First-principles data

Calculations on BaSrPd2Tl4 [Amm2] with r²SCAN yield an unscreened intraband plasma energy of 4.01 eV, an unscreened plasma energy (minimum over polarisation directions) of 3.78 eV, a lowest plasmon energy ħω_pl of 10.26 eV, a localized surface plasmon resonance quality factor −ε1/ε2 at 633 nm of 0.09, a solar absorptance of an opaque sample of 39 % and a light transmittance τv of a 10 nm layer of 27 %.
With r²SCAN, we obtain for CaCuAu3 [I4mm, no. 107] an unscreened intraband plasma energy of 4.84 eV, an unscreened plasma energy (minimum over polarisation directions) of 4.40 eV, a localized surface plasmon resonance quality factor −ε1/ε2 at 633 nm of 0.52, a solar absorptance of an opaque sample of 35 %, a light transmittance τv of a 10 nm layer of 38 % and a hyperbolic spectral bandwidth Δ(ħω) of 0.00 eV.
With r²SCAN, we obtain for Ti6FeRh [I4/mmm, no. 139] an unscreened intraband plasma energy of 3.71 eV, an unscreened plasma energy (minimum over polarisation directions) of 2.87 eV, a lowest plasmon energy ħω_pl of 15.98 eV, a solar absorptance of an opaque sample of 40 %, a light transmittance τv of a 10 nm layer of 19 % and a hyperbolic spectral bandwidth Δ(ħω) of 0.00 eV.
Calculations on Pd6AuIn2 [C2/m, no. 12] with r²SCAN yield an unscreened intraband plasma energy of 5.80 eV, an unscreened plasma energy (minimum over polarisation directions) of 5.51 eV, a localized surface plasmon resonance quality factor −ε1/ε2 at 633 nm of 0.60, a solar absorptance of an opaque sample of 33 %, a light transmittance τv of a 10 nm layer of 32 % and a hyperbolic spectral bandwidth Δ(ħω) of 0.00 eV.